Computed values

orthorhombic KTlSe3 (No. 36) by DFT-HSE06 → ΔHf -0.58 eV per atom
hexagonal Nb4B2SnTe (No. 187) by DFT-PBEsol → lowest zone-center optical phonon frequency (negative if imaginary) 88.94 1/cm
rhombohedral Al4C3 (R-3m), +3.6% shear strain between [0001] and [11-20] by DFT-r2SCAN → lowest zone-center optical phonon frequency (negative if imaginary) 174.9 1/cm, average high-frequency dielectric constant 7.263, zero-frequency electronic refractive index (directional average) 2.695; vs measured: unstrained Al4C3 (hexagonal, R-3m): refractive index = 2.7 (at 589 nm)
trigonal CdSrSc4O8 (No. 162) by DFT-PBEsol → lowest zone-center optical phonon frequency (negative if imaginary) -153.4 1/cm